Computed values

We ran DFT (PBEsol) on stannite Cu2ZnSiTe4 and found that its magnetic moment is 0.00 μB/formula unit.